Ge5Te6 [R-3m]; vdW-DF-cx; volume: 26.6 Å³ per atom
Cs2CuAs [Cmcm]; DFT (PBEsol); transverse speed of sound in a polycrystal: 1.075 km/s; elastic Debye temperature: 111.9 K
MoPt2 [Immm], [010] axis strained uniaxially by -1%; r2SCAN meta-GGA (remark: without LO-TO splitting); highest zone-center phonon frequency: 182 cm⁻¹
defect zinc-blende Si3P4, native phosphorus interstitial (P_i), at the allowed chemical potentials that minimize its formation energy; r2SCAN with HSE06 band edges (remark: further charges may be stable); formation energy with Fermi level at valence band top (charge -1): 4.05 eV
Dy2ReB6 [Pbam]; r2SCAN meta-GGA; field gradient Vzz (Re): 10.5 ×10²¹ V/m²; field gradient's asymmetry (Re): 0.30; quadrupole coupling size (Re): 495 MHz; highest NQR line (Re): 146 MHz
Mg8Pt2In [C2/m]; r2SCAN meta-GGA; bulk modulus: 50 GPa
BaCaCrF7 [P2/c], at 300 K; r2SCAN+U; median free path (heat carriers): 9.3 nm; median speed (heat carriers): 2.1 km/s; median lifetime (heat carriers): 3.8 ps
Co2Pt [I4/mmm], (1 1 0) facet, 5.6 Å thick; BEEF-vdW (remark: doubtful: it includes the strain energy of another functional's geometry); surface energy: 2.16 J/m²
chalcopyrite silver selenogallate [I-42d], native selenium interstitial (Se_i); HSE06 hybrid DFT; transition level above valence band (+1/0): 0.27 eV; transition level below conduction band (+1/0): 1.13 eV
Ba2Bi2O7 [C2/m], -3.6% biaxial strain parallel to (010), zero out-of-plane strain; r2SCAN meta-GGA; mean electron effective mass: 0.63 electron masses
Bi5Rh2O12 [C2/m]; r2SCAN meta-GGA; plasma frequency: 1.38 eV; rms Fermi velocity: 2.00 ×10⁵ m/s; resistivity times mean free path: 54.3 ×10⁻¹⁶ Ω m²; lowest plasma frequency: 0.78 eV; highest plasma frequency: 1.94 eV; resistivity times mean free path along best axis: 26.2 ×10⁻¹⁶ Ω m²
amorphous Si0.68B0.32O1.84; r2SCAN+rVV10 (remark: a learned potential made the glass); harmonic heat capacity (500 K): 1.03 J/(g K); harmonic heat capacity (600 K): 1.11 J/(g K)
erbium oxide fluoride [Cmme]; PET-OMat-S (machine-learned potential); volume: 11.5 Å³ per atom
zinc-blende Ge0.5Si0.5, hydrogen interstitial (H_i); the study of a defect (r2SCAN, against HSE06's band edges); defect's formation energy in mid-gap, under the growth that favours it: 2.11 eV
amorphous Al0.46Zr0.3Si0.15Hf0.09O1.77; r2SCAN+rVV10 (remark: a learned potential made the glass; this method failed its lab check; its conductivities tend to be low); Allen-Feldman thermal conductivity at 300 K: 0.994 W/(m K); thermal diffusivity at 300 K: 0.415 mm²/s
La2ScPd3Ga4 [P-4m2]; r2SCAN meta-GGA; colour CIELAB (L*): 79; colour CIELAB (a*): 4; colour CIELAB (b*): 7; colour CIELAB (C*): 8